Simulation summary

Ni$_{2}$O$_{3}$ [Fddd] by r²SCAN+U => current spin polarization P (maximized over direction) 0.0 %, largest altermagnetic splitting between spin-up and spin-down bands 0.00 eV, average AM spin splitting 0.000 eV, energy of the lowest non-altermagnetic order relative to the lowest altermagnetic order -119.1 meV per magnetic atom
LiTiCl$_{3}$ [Fddd] by r²SCAN+U+rVV10 => current spin polarization P (maximized over direction) 0.0 %, largest altermagnetic splitting between spin-up and spin-down bands 0.00 eV, average AM spin splitting 0.000 eV, energy of the lowest non-altermagnetic order relative to the lowest altermagnetic order -12.5 meV per magnetic atom
MnF3 [C2/c] by r²SCAN+U => current spin polarization P (maximized over direction) 0.0 %, largest altermagnetic splitting between spin-up and spin-down bands 0.00 eV, average AM spin splitting 0.000 eV, energy of the lowest non-altermagnetic order relative to the lowest altermagnetic order -57.6 meV per magnetic atom
Li2FeCl5 [C2/c] by r²SCAN+U => current spin polarization P (maximized over direction) 0.0 %, largest altermagnetic splitting between spin-up and spin-down bands 0.00 eV, average AM spin splitting 0.000 eV, energy of the lowest non-altermagnetic order relative to the lowest altermagnetic order -0.5 meV per magnetic atom
VTcO$_{4}$ [I4$_{1}$md] by r²SCAN+U => current spin polarization P (maximized over direction) 0.0 %, largest altermagnetic splitting between spin-up and spin-down bands 0.00 eV, average AM spin splitting 0.000 eV, energy of the lowest non-altermagnetic order relative to the lowest altermagnetic order -2.0 meV per magnetic atom
CoMnF$_{6}$ [P2/c] by r²SCAN+U => current spin polarization P (maximized over direction) 0.0 %, largest altermagnetic splitting between spin-up and spin-down bands 0.00 eV, average AM spin splitting 0.000 eV, energy of the lowest non-altermagnetic order relative to the lowest altermagnetic order -8.2 meV per magnetic atom
FeO [P2$_{1}$/c] by r²SCAN+U => current spin polarization P (maximized over direction) 0.0 %, largest altermagnetic splitting between spin-up and spin-down bands 0.00 eV, average AM spin splitting 0.000 eV, energy of the lowest non-altermagnetic order relative to the lowest altermagnetic order -18.7 meV per magnetic atom
CsCuMnF$_{6}$ [C2/c] by r2SCAN meta-GGA => current spin polarization P (maximized over direction) 0.0 %, largest altermagnetic splitting between spin-up and spin-down bands 0.00 eV, average AM spin splitting 0.000 eV
tetragonal spinel FeCr$_{2}$O$_{4}$ by r²SCAN+U => current spin polarization P (maximized over direction) 0.0 %, largest altermagnetic splitting between spin-up and spin-down bands 0.00 eV, average AM spin splitting 0.000 eV, energy of the lowest non-altermagnetic order relative to the lowest altermagnetic order -6.6 meV per magnetic atom
CuV2S4 [I41/amd] by r2SCAN meta-GGA => current spin polarization P (maximized over direction) 0.0 %, largest altermagnetic splitting between spin-up and spin-down bands 0.00 eV, average AM spin splitting 0.000 eV, energy of the lowest non-altermagnetic order relative to the lowest altermagnetic order -24.2 meV per magnetic atom
Ca$_{2}$Cu(AsO$_{4}$)$_{2}$·2H$_{2}$O [P2$_{1}$/c] by r2SCAN meta-GGA => current spin polarization P (maximized over direction) 0.0 %, largest altermagnetic splitting between spin-up and spin-down bands 0.00 eV, average AM spin splitting 0.000 eV, energy of the lowest non-altermagnetic order relative to the lowest altermagnetic order 0.0 meV per magnetic atom
Li$_{2}$MnTeSe [P4$_{2}$mc] by r2SCAN meta-GGA => current spin polarization P (maximized over direction) 0.0 %, largest altermagnetic splitting between spin-up and spin-down bands 0.00 eV, average AM spin splitting 0.000 eV, energy of the lowest non-altermagnetic order relative to the lowest altermagnetic order -63.1 meV per magnetic atom
Mn$_{3}$Fe$_{2}$O$_{2}$F$_{8}$ [P4$_{2}$/mnm] by r²SCAN+U => current spin polarization P (maximized over direction) 0.0 %, largest altermagnetic splitting between spin-up and spin-down bands 0.00 eV, average AM spin splitting 0.000 eV, energy of the lowest non-altermagnetic order relative to the lowest altermagnetic order -1.3 meV per magnetic atom
CoMnPN$_{3}$ [P2$_{1}$] by r²SCAN+rVV10 => current spin polarization P (maximized over direction) 0.0 %, largest altermagnetic splitting between spin-up and spin-down bands 0.00 eV, average AM spin splitting 0.000 eV, energy of the lowest non-altermagnetic order relative to the lowest altermagnetic order -61.4 meV per magnetic atom
Sc$_{2}$Fe$_{2}$SiP [Pmc2$_{1}$] by r2SCAN meta-GGA => current spin polarization P (maximized over direction) 0.0 %, largest altermagnetic splitting between spin-up and spin-down bands 0.00 eV, average AM spin splitting 0.000 eV, energy of the lowest non-altermagnetic order relative to the lowest altermagnetic order -22.7 meV per magnetic atom
beta-Ni$_{2}$P$_{2}$O$_{7}$ by r²SCAN+U => current spin polarization P (maximized over direction) 0.0 %, largest altermagnetic splitting between spin-up and spin-down bands 0.00 eV, average AM spin splitting 0.000 eV